DFT results

Calculations on Mg$_3$Sb$_2$ (magnesium antimonide) [P$\bar{3}$m1] (under 2 GPa) with PET-OMAD-S (machine-learned potential) yield an entropy S at T = 298.15 K of 178.50 J/(mol K). Experiment gives Mg3Sb2 (hexagonal, P-3m1) at ambient pressure a standard entropy of 136.6 J/(mol K) (298 K).
With GGA-PBEsol, we obtain for ordered Mg$_{0.75}$Zn$_{0.25}$Se [Cm] an orientationally averaged electronic relative permittivity ε$_r$,∞ of 5.303, an average linear thermal expansion coefficient at 300 K of 4.281 ×10⁻⁶ K⁻¹, a mean Gruneisen parameter ⟨γ⟩ (300 K) of 0.433, a C$_p$ at 300 K of 46.38 J/(mol K), an entropy S at T = 298.15 K of 68.92 J/(mol K) and an orientationally averaged refractive index in the long-wavelength limit of 2.303.
Calculations on L21 TiCu$_2$Al (under 4 GPa) with PET-OMAD-S (machine-learned potential) yield a minimum optical phonon frequency ω$_{min}$ at the Γ point (imaginary modes negative) of 142.2 1/cm, an average linear thermal expansion coefficient at 300 K of 12.39 ×10⁻⁶ K⁻¹, a mean Gruneisen parameter ⟨γ⟩ (300 K) of 1.879, a C$_p$ at 300 K of 93.36 J/(mol K) and an entropy S at T = 298.15 K of 119.36 J/(mol K).
Calculations on ScBSe$_3$ [R$\bar{3}$c] (element: B) with a learned potential, harmonic, on a structure that the potential relaxed and DFT didn't yield an edge ratio ν$_{high}$/ν$_{low}$ of the lowest-lying vibrational band gap predicted by an ML potential (1 for a gapless spectrum) of 1.06, a zero-point vibrational energy (ZPVE) from a machine-learning interatomic potential of 45.9 meV/atom, a vibrational entropy at 298 K from a machine-learning potential of 154.5 J/(mol K), an average vibrational frequency of B from a machine-learning potential of 588 1/cm and a one-dimensional root-mean-square displacement of boron at 298 K (MLIP) of 0.096 Å.